Formula & Symmetry & Case & Functional & Remark & Sommerfeld coefficient γ [mJ/(mol K²)] \\
\hline
HfMoZrCN₂ & No. 63 & at 16 GPa & PBEsol+DMFT & - & 9.900 \\
TiNbCN & No. 25 & - & PBEsol+DMFT & - & 8.424 \\
Gd₂NiZn₃ & No. 25 & - & PBEsol+DMFT & - & 10.956 \\
MgLaNi2Ga2 & C2/m & - & PBEsol+DMFT & - & 9.264 \\
CoRh & No. 38 & same cell size and shape as FeCo & PBEsol+DMFT & doubtful: the result may owe much to the strain of another method's geometry & 11.284 \\
Ni₉InSn₂ & No. 123 & - & PBEsol+DMFT & - & 45.53 \\
VFeCoGa & No. 216 & (001) plane strained biaxially by +1.6% & PBEsol+DMFT & - & 25.524 \\
HfTaTiSi6 & P2 & - & PBEsol+DMFT & - & 6.048 \\
CrMnAl2 & - & (110) film, about 10 Å thick, with In for the outermost Al & PBEsol+DMFT & - & 10.704 \\
Sc₃Zr₂Co₂ & No. 12 & - & PBEsol+DMFT & - & 19.999 \\
TiAl₈ & No. 139 & (001) slab, film 3.9 angstroms in thickness & PBEsol+DMFT & - & 17.262 \\
MoPt₂ & No. 71 & (110) slab, film 6.8 angstroms in thickness & PBEsol+DMFT & - & 7.122 \\
Co₄AgRu₅ & No. 123 & - & PBEsol+DMFT & - & 58.59 \\
Cu3Se2Cl2 & I213 & - & PBEsol+DMFT & - & 13.867 \\
vanadium tetraphosphide (VP4) & No. 15 & - & PBEsol+DMFT & - & 8.850 \\
MoInO₄ & No. 14 & - & PBEsol+DMFT & - & 24.540 \\
Ti₃Sn & No. 221 & (001) plane strained biaxially by +0.8% & PBEsol+DMFT & - & 17.908 \\
Zr3Ti3GaBi2 & P-62m & - & PBEsol+DMFT & - & 5.373 \\
TmCo₂B₂C & No. 139 & - & PBEsol+DMFT & - & 13.404 \\
A15 V₃Ir & - & uniaxial [001] strain of +1.5% & PBEsol+DMFT & - & 8.208 \\
Fe₂Ge & - & (10-10) thin film, thickness ≈ 11 Å, Co substituted for the outermost Fe & PBEsol+DMFT & - & 73.59 \\
TiBi₂ScO₆ & No. 146 & - & PBEsol+DMFT & - & 6.87 \\
CrV2CN2 & Fmmm & -0.5% biaxial strain in the (001) plane & PBEsol+DMFT & - & 19.638 \\
Pd4Ni5 & I4/mmm & - & PBEsol+DMFT & - & 183.51 \\